Simulation summary

crystal; symmetry; theory; result
TiNbMoB6; R3m; DFT-r2SCAN; "conventional cell volume (hexagonal axes) 247.1 Å³; number of atoms in the cell 27; volume per atom 9.150 Å³"
Mo4NH2; Pbam; DFT-r2SCAN; cell volume (14 atoms) 142.7 Å³
ordered Mg0.5Hg0.5Se; Cm; DFT-PBEsol; "cell volume 438.7 Å³; number of atoms in the cell 16"
Nb3Te5; P1; r2SCAN+rVV10; unit cell volume (32 atoms) 823.0 Å³
Ga2NP; Amm2; DFT (LDA); "unit cell volume 411.7 Å³; number of formula units Z 6; volume per atom 17.15 Å³"
SnCd6S3Se4; R3m; DFT-r2SCAN; "conventional cell volume (hexagonal axes) 941.6 Å³; number of atoms in the cell 42"
MgNi4Ga3; R-3m; PET-OMat-S (machine-learned potential); volume of the conventional unit cell (hexagonal axes, 24 atoms) 304.2 Å³
HoAu2; I4/mmm; DFT-PBEsol; "volume of the unit cell 122.3 Å³; number of formula units Z 2"
SmSbO4; P-1; r2SCANh; unit cell volume (Z = 4) 309.4 Å³
Rh2GaBi; P4/nmm; DFT-r2SCAN; volume of the conventional unit cell (Z = 2) 159.0 Å³
Mn3SnC; R-3m; DFT-PBE; "cell volume (hexagonal axes) 181.4 Å³; number of formula units Z 3; volume per atom 12.09 Å³"
ordered Sn0.125Si0.875; P-4m2; DFT-r2SCAN; "unit cell volume 173.6 Å³; number of atoms in the cell 8; volume per atom 21.70 Å³"
RuIr2Cu; P4/mmm; DFT (LDA); "volume of the unit cell (4 atoms) 52.04 Å³; volume per atom 13.01 Å³"
high-temperature cubic Ni3Sn; -; PET-MAD-S 1.6 (machine-learned potential); "unit cell volume (Z = 4) 202.0 Å³; volume per atom 12.63 Å³"
WCo2Ni2Al5; R3m; PET-OMat-S (machine-learned potential); "volume of the conventional unit cell (hexagonal axes, 30 atoms) 380.1 Å³; volume per atom 12.67 Å³"
Ca4GdO(BO3)3; Cm; DFT-r2SCAN; "unit-cell volume 450.0 Å³; number of atoms in the cell 36"
NiIrZnGa; R-3m; DFT-r2SCAN; "conventional cell volume (hexagonal axes, Z = 6) 307.4 Å³; volume per atom 12.81 Å³"
TeSe2; R-3m; r2SCAN+rVV10; "unit cell volume (hexagonal axes) 252.3 Å³; number of formula units Z 3"
Mg3SbH3; Pm-3m; PET-MAD-S 1.6 (machine-learned potential); unit-cell volume (Z = 1) 144.5 Å³
MgSn(BO3)2; R-3; DFT-r2SCAN; "conventional cell volume (hexagonal axes) 287.7 Å³; number of formula units Z 3"
NaBr; P42/mnm; MS1; "unit cell volume (Z = 4) 287.6 Å³; volume per atom 35.94 Å³"
Au2MnGeSe4; I-42m; DFT-r2SCAN; "unit cell volume 403.0 Å³; number of atoms in the cell 16"
Ba4N2HBr; R-3m; DFT-PBEsol; "cell volume (hexagonal axes) 613.4 Å³; number of atoms in the cell 24"
LiPF6; Fm-3m; vdW-DF3-opt1; unit cell volume (32 atoms) 381.7 Å³